With PBEsol, we obtain for a Cl atom occupying an O lattice site (Cl_O) in Rb2BaO2 (space group No. 12) (1/14 substitution) an energy of substitution of -1.3 eV.

With HSE06, we obtain for an I atom occupying a Te lattice site (I_Te) in RbAuTe (space group No. 194) (1/8 substitution) (remark: doubtful: it includes the strain energy of another functional's geometry) an energy of substitution of 0.6 eV.

With MS-PBEl, we obtain for a Pb atom occupying a Ga lattice site (Pb_Ga) in Co7Ga (space group No. 225) (1/4 substitution) (remark: doubtful: it includes the strain energy of another functional's geometry) an energy of substitution of 2.6 eV.

With r²SCAN+SOC, we obtain for a Mo atom occupying a W lattice site (Mo_W) in NbWCr2 (space group No. 123) (1/8 substitution) (remark: doubtful: it includes the strain energy of another functional's geometry) an energy of substitution of 0.1 eV.

With vdW-DF, we obtain for a Cu atom occupying an Au lattice site (Cu_Au) in AuF2 (space group No. 64) (1/8 substitution) an energy of substitution of -1.9 eV.

Calculations on a Pb atom occupying a Si lattice site (Pb_Si) in Fe5Si (space group No. 123) (1/4 substitution) with PBEsol yield an energy of substitution of 4.3 eV.